r²SCAN gives LaMnIn5 (space group P4/mmm) an elastic stiffness C11 of 95.5 GPa, an elastic stiffness C12 of 20.6 GPa, an elastic stiffness C13 of 40.8 GPa, an elastic stiffness C33 of 96.9 GPa, an elastic stiffness C44 of 32.7 GPa and an elastic stiffness C66 of 29.6 GPa. r²SCAN+U predicts that the random-alloy phase of Zn0.5Ni0.5TiO3 (space group R-3) has an energy of mixing of 0.8 meV per atom, an interaction parameter Ω of 0.015 eV per shared site, a net spin moment ms of 0.00 Bohr magnetons per atom, a density of 5.13 g/cm3 and a V/V_Vegard − 1 of 0.0 %. GGA-PBEsol predicts that FeNiAs (space group P-62m) (parallel magnetic moments) has a net spin moment of 0.44 Bohr magnetons per atom. SevenNet-l3i5 (machine-learned potential) predicts that NiAuCu2Sn8 (space group I4/mmm) has a lowest Γ-point phonon frequency excluding acoustic modes (imaginary reported as negative) of 27.60 1/cm. r²SCAN+SOC predicts that electron transport in In2AlSb3 (space group I-4m2) (remark: The undoped crystal's own electrons and holes change the coefficient by 10 μV/K or more up to 10¹⁸ per cm³ at 900 K, and the second set's often at heavier doping and lower temperature too. Those values hang on the gap, and on giving electrons and holes the same relaxation time. r2SCAN usually makes a gap too narrow. HSE06 gives these bands a gap of 0.70 eV) has a Seebeck coefficient at 600 K and a carrier concentration of 1e+18 cm⁻³ of -247 μV K⁻¹, a Seebeck coefficient at 600 K and a carrier concentration of 1e+19 cm⁻³ of -169 μV K⁻¹ and a Seebeck coefficient at 600 K and a carrier concentration of 1e+20 cm⁻³ of -139 μV K⁻¹. r²SCAN and r²SCAN+rVV10 gives Sr2CaAl2As4 (space group C2/m) an ε∞ of 9.00, an ionic contribution to the dielectric constant of 7.79, a RI of 3.00, a birefringence Δn of 0.230, a reflectance R (hν < Eg) of 0.250 and an αel of 39.0 Å³ per formula unit. PBE0 gives 2H-YCuO2 (space group P63/mmc) (under an applied pressure of 10 GPa) a calculated minimum direct band gap of 4.947 eV. r²SCAN gives ordered Sr0.5Ca1.5Ge (space group Pmc21) a NN Ca–Ge separation of 2.98 Å and a NN Sr–Ge separation of 3.23 Å. r²SCAN gives Cr3NiPt12 (space group P4/mmm) a net spin moment of 0.00 Bohr magnetons per atom. r²SCAN gives CuNiRhS4 (space group Imma) an E_f of -0.51 eV/atom. r²SCAN predicts that Nb2AlC (space group R-3m) (under biaxial strain of -1.5% in the (0001) plane) has a mean atomic volume of 14.6 Å3/atom. r²SCAN with HSE06 band edges gives La on Sr's site in beta-Sr2SiO4 (space group P21/c) (site 4e at 0.31 0.16 0.08) (remark: further charges may be stable) a number of singly occupied orbitals in the +1 charge state of 0.00 and a number of singly occupied orbitals in the 0 charge state of 1. r²SCAN gives LaSc2MgPd4 (space group R-3m) an electric field gradient Vzz at La of -1.74 ×10²¹ V/m², a quadrupole asymmetry parameter for lanthanum of 0.00, a modulus of the lanthanum nuclear quadrupole coupling e²Qq/h of 8.66 MHz, a maximum lanthanum nuclear quadrupole resonance (NQR) frequency of 1.86 MHz, an electric field gradient Vzz at Sc of 3.41 ×10²¹ V/m² and a quadrupole asymmetry parameter for scandium of 0.00. r²SCAN with HSE06 band edges predicts that a selenium-on-sulfur antisite defect in Cu2CdSiSe3S (space group Cm) (under the most favorable growth conditions for the defect) has a formation energy (EF = Eg/2) of -0.07 eV. r²SCAN predicts that La3Mg2Co (space group Cmmm) has an imaginary part of the dielectric constant due to interband transitions at 0.5 eV of 86, an imaginary part of the dielectric constant due to interband transitions at 0.75 eV of 57, an imaginary part of the dielectric constant due to interband transitions at 1 eV of 48, an imaginary part of the dielectric constant due to interband transitions at 1.25 eV of 37, an imaginary part of the dielectric constant due to interband transitions at 1.5 eV of 28 and an imaginary part of the dielectric constant due to interband transitions at 2 eV of 18. r²SCAN+rVV10 gives Y8CAs3Se3 (space group R-3m) an electric field gradient Vzz at C of -0.14 ×10²¹ V/m², a quadrupole asymmetry parameter for carbon of 0.00, an electric field gradient Vzz at As of -1.68 ×10²¹ V/m², a quadrupole asymmetry parameter for arsenic of 0.54, a modulus of the arsenic nuclear quadrupole coupling e²Qq/h of 12.6 MHz and a maximum arsenic nuclear quadrupole resonance (NQR) frequency of 6.61 MHz.